Simulation summary

r2SCAN+rVV10 shifted to the HSE06 gap predicts that C14H12Cl3N5Os (space group #15) has a b-axis refractive index at 589 nm of 1.90, a n (λ = 589 nm, E at 25° to c) of 1.94 and a 589 nm refractive index along an indicatrix axis inclined at 12° to a of 2.18.

r²SCAN predicts that Rh6WZr (space group #123) has a C11 of 478 GPa, a C12 of 119 GPa, a C13 of 193 GPa, a C33 of 432 GPa, a C44 of 190 GPa and a C66 of 114 GPa.

r²SCAN predicts that the (001) surface of W2Rh3Zn (space group P4/mmm) (ending in Zn over Rh and, on the other side, ending in Rh over W) has an avg. surface energy γs of 1.78 J/m2 and a tensile surface stress averaged over both faces and all in-plane directions of 1.7 N/m.

r2SCAN+SOC gives n-type carriers in In4GeS3 (space group #139) (remark: The undoped crystal's own electrons and holes change the coefficient by 10 μV/K or more up to 10²¹ per cm³ at 300 K, up to 10²¹ at 600 K and up to 10²¹ at 900 K, and the second set's often at heavier doping and lower temperature too. Those values hang on the overlap, and on giving electrons and holes the same relaxation time. r2SCAN can close a real gap. HSE06 gives these bands no gap) a Seebeck coefficient at 900 K and a carrier concentration of 1e+18 cm⁻³ of -8 uV/K, a Seebeck coefficient at 900 K and a carrier concentration of 1e+19 cm⁻³ of -8 uV/K, a Seebeck coefficient at 900 K and a carrier concentration of 1e+20 cm⁻³ of -7 uV/K and a Seebeck coefficient at 900 K and a carrier concentration of 1e+21 cm⁻³ of -5 uV/K.

r2SCAN with HSE06 band edges gives Zn on the Ag site in AlZnAgF6 (space group #163) (at the chemical potential limit most favorable to the defect) a defect formation energy with EF halfway between the VBM and CBM of 2.17 eV.

HSE gives VMgBr4 (space group #10) a theoretical minimum vertical gap between the valence and conduction bands of 4.34 eV.

r²SCAN gives GaGeO3 (space group #162) a theoretical minimum vertical gap between the valence and conduction bands of 3.13 eV.

r2SCAN+rVV10 predicts that ordered Bi2Te1.5Se1.5 (space group #8) has an E above hull of 1 meV per atom, a cohesive energy of the solid of 2.95 eV/atom, a theoretical density of 7.53 g/cm³ and a formation energy with SOC of -0.278 eV/atom.